{"formula": "In3AuSb2Te2", "sg": "P-4m2, #115", "xc": "PBEsol", "conventional cell volume (8 atoms) [Å³]": 269.4, "volume per atom [Å³]": 33.67}
{"formula": "Li6AsBi", "sg": "P-6m2, #187", "xc": "r2SCAN", "unit cell volume [Å³]": 146.7, "number of formula units Z": 1}
{"formula": "Mo6MnFeAl4", "sg": "I4mm", "xc": "PET-OMat-S (machine-learned potential)", "unit cell volume [Å³]": 352.3, "number of atoms in the cell": 24}
{"formula": "Sr3GeO", "sg": "R-3, #148", "xc": "r2SCAN", "unit cell volume (hexagonal axes) [Å³]": 859.2, "number of atoms in the cell": 30}
{"formula": "CrMnLaSr3O8", "sg": "Amm2, #38", "xc": "r2SCAN+U", "cell volume [Å³]": 365.4, "number of atoms in the cell": 28}
{"formula": "ordered Cs0.875Rb0.125", "sg": "Fm-3m, #225", "xc": "r2SCAN", "unit cell volume [Å³]": 3831, "number of atoms in the cell": 32}
{"formula": "NbCu", "sg": "P-6m2", "xc": "PBEsol", "unit-cell volume [Å³]": 29.68, "number of formula units Z": 1}
{"formula": "MnCo2Fe3", "sg": "P-3m1", "xc": "LDA", "volume of the unit cell [Å³]": 63.02, "number of atoms in the cell": 6}
{"formula": "Ti7VO40S8", "sg": "P1, #1", "xc": "r2SCAN", "unit cell volume (56 atoms) [Å³]": 743.7}
{"formula": "HgPt2I6", "sg": "P-1", "xc": "r2SCAN+rVV10", "volume of the conventional unit cell (Z = 1) [Å³]": 315.5}
{"formula": "CoAu2Sr2O2S2", "sg": "I4/mmm, #139", "xc": "MACE-MPA-0 (machine-learned potential)", "unit cell volume [Å³]": 309.8, "number of atoms in the cell": 18}
{"formula": "AuCsS2", "sg": "P4/mbm, #127", "xc": "PBEsol", "cell volume V (8 atoms) [Å³]": 227.2}
{"formula": "ZrIn16Sc15S48", "sg": "P1, #1", "xc": "r2SCAN+rVV10", "unit cell volume [Å³]": 1865, "number of atoms in the cell": 80, "volume per atom [Å³]": 23.31}
{"formula": "Cd2AsBr", "sg": "I-42d", "xc": "r2SCAN+rVV10", "unit cell volume (16 atoms) [Å³]": 489.6, "volume per atom [Å³]": 30.60}
{"formula": "Hf3Ti2Zr2Si5", "sg": "C2, #5", "xc": "PET-MAD-S 1.6 (machine-learned potential)", "volume of the conventional unit cell (24 atoms) [Å³]": 426.0}
{"formula": "W2CrOsO12", "sg": "Imm2", "xc": "BLYP", "unit cell volume (32 atoms) [Å³]": 445.6, "volume per atom [Å³]": 13.93}
{"formula": "gamma-InSe", "xc": "PET-OMat-S+D3(BJ) (machine-learned potential)", "unit cell volume (hexagonal axes, Z = 6) [Å³]": 351.4}
{"formula": "L21 AlTaNi2", "xc": "PBE", "cell volume [Å³]": 214.6, "number of atoms in the cell": 16}
{"formula": "Sn2Y2Ba2O", "sg": "I4/mmm, #139", "xc": "r2SCAN", "cell volume V (14 atoms) [Å³]": 427.4}
{"formula": "SnGa2MgO6", "sg": "P-3m1, #164", "xc": "rev-vdW-DF2", "unit cell volume (Z = 1) [Å³]": 118.9}
{"formula": "Pb3MgS4", "sg": "P3m1, #156", "xc": "r2SCAN", "volume of the conventional unit cell [Å³]": 249.3, "number of formula units Z": 1}
{"formula": "RuNi3Sb3", "sg": "P6122, #178", "xc": "r2SCAN+rVV10", "conventional cell volume [Å³]": 679.6, "number of formula units Z": 6, "volume per atom [Å³]": 16.18}
{"formula": "NbN", "sg": "R-3m", "xc": "PBEsol", "unit cell volume (hexagonal axes) [Å³]": 188.6, "number of formula units Z": 9}
{"formula": "SnSc2Mg", "sg": "P4/mmm, #123", "xc": "LDA", "unit cell volume (4 atoms) [Å³]": 83.56, "volume per atom [Å³]": 20.89}